At the TASK level, rhombohedral Mg$_3$Zn$_4$Te$_7$ [R3m] shows a hole mass (harmonic mean over directions) of 0.418 m_e.
According to r2SCAN+rVV10, GaSe(0001) (P$\bar{6}$m2)/TlSbTe$_2$(0001) (R$\bar{3}$m) has a work of separation of 0.18 J/m², a shortest distance across of 3.41 Å and an interface dipole of 0.05 eV.
According to r²SCAN, tetragonal Ba$_3$Tc$_2$O$_7$ [I4/mmm] has a net moment of 0.00 μB per atom.
According to r2SCAN with HSE06 band edges, fluorine on the oxygen site in monoclinic magnesium metaphosphate [C2/c] (site (0.03, 0.38, 0.4), multiplicity 8, Wyckoff letter f) has an emission width at 300 K (hole capture at charge -1) of 0.97 eV.
According to rev-vdW-DF2, the (100) surface plane of monoclinic Sr$_2$InSn [P2$_1$/m] (thickness t = 18.7 Å) (remark: doubtful: it includes the strain energy of another functional's geometry) has a surface energy of 0.75 J/m².
According to r²SCAN, CaBe2Ge2-type CeIr$_2$Si$_2$ has a states at the Fermi level of 0.62 per eV per atom.
According to r2SCAN + SOC, negative charge carriers (e⁻) in orthorhombic NaTa$_3$N$_5$ [Cmcm] (remark: The undoped crystal's own electrons and holes change the coefficient by 10 μV/K or more up to 10²¹ per cm³ at 300 K, up to 10²¹ at 600 K and up to 10²¹ at 900 K, and the second set's often at heavier doping and lower temperature too. Those values, of which some even have their sign reversed, hang on the overlap, and on giving electrons and holes the same relaxation time. r2SCAN can close a real gap. HSE06 gives these bands no gap) has a Seebeck coefficient at 900 K (doping 1e+18 per cm³) of 9 μV/K, a Seebeck coefficient at 900 K (doping 1e+19 per cm³) of 9 μV/K and a Seebeck coefficient at 900 K (doping 1e+21 per cm³) of 16 μV/K.
At the r²SCAN level, monoclinic La$_8$NiAg$_2$ [C2/m] shows a computed band gap of 0.00 eV.